Calculated properties

Task: estimate the r²SCAN result for Sr2Ca4As3F2 [I4/mmm, tetragonal].
Answer: reflectance at a wavelength of 450 nm 29 %, reflectance at a wavelength of 550 nm 21 %, reflectance at a wavelength of 633 nm 17 % and reflectance at a wavelength of 650 nm 18 %

Q: What does r²SCAN give for AgCu3S3 [R-3, rhombohedral]?
A: The volume-normalised absorption cross-section of a small spherical particle in water over 400–700 nm is 13 μm²/μm³ and the volume-normalised absorption cross-section of a small spherical particle in water over 700–1350 nm is 26 μm²/μm³.

Task: estimate the PBEsol result for the (100) NiSi2P3 surface [Imm2, orthorhombic] (7.0 Å thick).
Answer: workfunction 5.34 eV

Q: What does r²SCAN give for Na2PtF6 [P321, trigonal] (remark: signs depend on the cell's orientation)?
A: The piezoelectric strain constant d11 is 1.5 pC/N and the piezoelectric strain constant d14 is -0.7 pC/N.

Task: estimate the r²SCAN result for the (201) LuScTi4Ni8Pd10 surface [P4/mmm, tetragonal] (spin polarisation off).
Answer: workfunction 4.21 eV

Q: What does r²SCAN give for Tb3Ni19B10 [C2/m]?
A: The number of 5d electrons per terbium atom in filled states is 2.3, the Tb 5d-band center vs. EF (occupied states) is -3.53 eV, the number of 3d electrons per nickel atom in filled states is 8.8, the Ni 3d-band center vs. EF (occupied states) is -2.45 eV, the number of 2p electrons per boron atom in filled states is 2.8 and the B 2p-band center vs. EF (occupied states) is -4.62 eV.

Task: estimate the r2SCAN+rVV10 with HSE06 band edges result for the hexagonal C(0001)/tetragonal CaMoO4(001) interface (remark: this method failed a lab check: a barrier's change between two metals on one substrate).
Answer: n-type SBH 0.93 eV and p-type SBH 3.89 eV

Q: What does r2SCAN+rVV10 with HSE06 band edges give for Ge_Sb in GeSb4S7 [P21/m, monoclinic] (Wyck. 2e, frac. coords 0.85 0.25 0.45, defect's lowest-energy growth limit) (remark: further charges may be stable)?
A: The formation energy ΔEf with the Fermi level at the center of the bandgap is 0.36 eV.

Task: estimate the r²SCAN result for Si2N3H [Cmc21, orthorhombic].
Answer: effective mass of electrons 0.47 m₀

Q: What does r²SCAN give for BaNi9P5 [P63/mmc]?
A: The magnetic moment per atom is 0.00 μ_B/atom.

Task: estimate the r2SCAN + SOC result for Ag2Ga2TeS3 [C2].
Answer: Seebeck coefficient α (undoped, direction of maximum σ, T = 900 K) -607 uV/K, thermopower S at 900 K (undoped, direction of second-highest electrical conductivity) -642 uV/K and intrinsic Seebeck coefficient along the least conductive principal axis at 900 K -643 uV/K

Task: estimate the r²SCAN result for Ca2Ni12Si7 [P-6, hexagonal].
Answer: Ni–Si nearest-neighbor distance 2.20 Å and Ca–Si nearest-neighbor distance 2.94 Å

Task: estimate the PBEsol result for C13H11Br2N2Sb [Cm, monoclinic] (P = 8 GPa).
Answer: static dielectric constant κ 6.7

Q: What does DD-RSH-CAM give for V_S in chalcopyrite AgGaS2?
A: The photoluminescence linewidth at room temperature for recombination of a valence-band hole with the defect in charge state -1 is 0.34 eV.

Task: estimate the r²SCAN result for NaCdZr2F11 [C2/m, monoclinic].
Answer: V/N 15.4 Å3/atom

Task: estimate the r²SCAN result for Hf2IrSi2 [Immm].
Answer: Re(ε) at 633 nm 0.41 and imaginary part of the dielectric function at 633 nm 16

Q: What does rVV10 give for TaWSe2Te2 [P3m1]?
A: The lowest optical phonon frequency at Γ (imaginary shown as negative) is 18.13 cm-1.

Q: What does AM05 give for Mn3FeHg2Al2 [Fmmm, orthorhombic] (at the lattice parameters of Mn3FeZn2Al2)?
A: The D(E) averaged from about 0.2 eV below to about 0.2 eV above EF is 0.578 states/eV per atom, the spin polarization near EF is -52.55 % and the largest atomic spin magnetic moment is 2.449 μB.

Q: What does r²SCAN give for TiSn2O6 [P42/mnm, tetragonal] (temp. 300 K)?
A: The frequency at which the normalised accumulated lattice thermal conductivity for 100 nm crystallites reaches 50% is 113 cm-1 and the frequency at which the normalised accumulated lattice thermal conductivity for 100 nm crystallites reaches 90% is 269 cm-1.

Task: estimate the r2SCAN+rVV10 result for Li2LaYTe4 [P2/m].
Answer: effective mass of electrons 0.47 m₀

Q: What does r2SCAN+rVV10 give for NaSrAsS4 [Ama2]?
A: The formation energy per atom is -1.15 eV atom⁻¹.

Task: estimate the rev-vdW-DF2 result for Fe3Ni2 [P4/mmm, tetragonal] (remark: doubtful: it includes the strain energy of another functional's geometry).
Answer: formation energy per atom -0.01 eV atom⁻¹

Task: estimate the r²SCAN result for Zn2BeO3 [Imm2, orthorhombic] (temp. 600 K).
Answer: median mean free path of heat-carrying phonons 28 nm, median group velocity vg of the heat carriers 3.3 km/s and median τ of heat-carrying phonons 7.3 ps

Task: estimate the derived from HSE06 and from r2SCAN's bands fitted to HSE06's (with spin-orbit coupling) result for Na5AgI4 [I4/mmm, tetragonal].
Answer: theoretical energy gap including spin-orbit interaction 1.43 eV

Task: estimate the r²SCAN result for Au4AlSn5 [C2/m, monoclinic].
Answer: L* 87, color coordinate a* 0.00, b* value 1 and CIELAB chroma C* 1

Q: What does r2SCAN+U give for MnVO(PO4) [P-1] (at 600 K)?
A: The 50% thermal conductivity accumulation frequency is 71 cm-1 and the 90% thermal conductivity accumulation frequency is 228 cm-1.

Q: What does PBEsol give for ordered In0.75Al0.25P0.5Sb0.5 [Pmm2, orthorhombic]?
A: The lowest optical phonon frequency at Γ (imaginary shown as negative) is 32.93 cm-1, the direction-averaged lattice contribution to the thermal conductivity at room temperature is 8.546 W/(m·K) and the average lattice thermal conductivity of the isotopically pure crystal at room temperature is 8.579 W/(m·K).

Q: What does r²SCAN give for Sc5Zr5As6 [Amm2, orthorhombic]?
A: The second-order elastic constant C11 is 223 GPa, the second-order elastic constant C12 is 55.9 GPa, the second-order elastic constant C13 is 51.6 GPa, the second-order elastic constant C22 is 218 GPa, the second-order elastic constant C23 is 81.0 GPa and the second-order elastic constant C33 is 212 GPa.

Task: estimate the r2SCAN + SOC result for electrons in SrLa2WO7 [P21/c, monoclinic] (remark: The electrons are so heavy that they may hop rather than move in bands, which the calculation assumes).
Answer: thermopower at 900 K for a doping level of 1e+18 cm⁻³ -820 uV/K, thermopower at 900 K for a doping level of 1e+19 cm⁻³ -621 uV/K, thermopower at 900 K for a doping level of 1e+20 cm⁻³ -423 uV/K and thermopower at 900 K for a doping level of 1e+21 cm⁻³ -224 uV/K

Q: What does r2SCAN+U give for Rb2CoF6 [Fm-3m]?
A: The mass-specific isochoric heat capacity at 298 K is 0.549 J g⁻¹ K⁻¹.

Q: What does r2SCAN+rVV10 give for Bi2ZnTiO6 [Cm, monoclinic]?
A: The energy above the convex hull is 41 meV atom⁻¹, the E_coh per atom is 4.89 eV atom⁻¹, the density is 7.69 g/cc and the ΔEf with SOC is -1.927 eV atom⁻¹.

Task: estimate the r2SCAN shifted to the HSE06 gap result for Rb3Ge2TaO8 [P-3m1, trigonal].
Answer: direct absorption onset at α = 1 μm⁻¹ 5.43 eV, theoretical absorption edge offset above Eg 0.51 eV, direct absorption onset at α = 10 μm⁻¹ 6.00 eV, direct absorption coefficient at 589 nm 0.00 per μm and ideal solar cell efficiency η (thickness L = 0.5 μm, direct absorption) 0.0 %